Computed values

| crystal | symmetry | functional | binding energy of a hydrogen-like donor [meV] | orbital radius of a hydrogen-like donor [Å] | static permittivity that screens a point charge |
|---|---|---|---|---|---|
| rhombohedral ScIn3Se6 | R3, no. 146 | r2SCAN+rVV10 | 3.3 | 96.5 | 22.7 |